DFT results

r2SCAN meta-GGA gives CoRuSnZr [F-43m] a PDOS(EF) of zirconium 4d orbitals per eV per atom of Zr of 0.33, a PDOS(EF) of cobalt 3d orbitals per eV per atom of Co of 0.30, a PDOS(EF) of ruthenium 4d orbitals per eV per atom of Ru of 0.40, a PDOS(EF) of tin 5s orbitals per eV per atom of Sn of 0.016 and a PDOS(EF) of tin 5p orbitals per eV per atom of Sn of 0.21. r2SCAN meta-GGA gives Au2Ga8Rh [C2/m] a PDOS(EF) of rhodium 4d orbitals per eV per atom of Rh of 0.34, a PDOS(EF) of gold 5d orbitals per eV per atom of Au of 0.086, a PDOS(EF) of gallium 4s orbitals per eV per atom of Ga of 0.079 and a PDOS(EF) of gallium 4p orbitals per eV per atom of Ga of 0.26. r2SCAN meta-GGA gives In3Sr2Zn2 [Cmcm] a PDOS(EF) of strontium 4d orbitals per eV per atom of Sr of 0.61, a PDOS(EF) of zinc 3d orbitals per eV per atom of Zn of 0.009, a PDOS(EF) of indium 5s orbitals per eV per atom of In of 0.022 and a PDOS(EF) of indium 5p orbitals per eV per atom of In of 0.72. r2SCAN meta-GGA gives NSb2Ti4 [I4/mmm] a PDOS(EF) of titanium 3d orbitals per eV per atom of Ti of 0.95, a PDOS(EF) of antimony 5s orbitals per eV per atom of Sb of 0.008, a PDOS(EF) of antimony 5p orbitals per eV per atom of Sb of 0.19 and a PDOS(EF) of nitrogen 2p orbitals per eV per atom of N of 0.14.